## SrMnP in P4/nmm, P = 4.5 GPa
PBEsol+DMFT results
Sommerfeld coefficient: 28.290 mJ/(mol K²)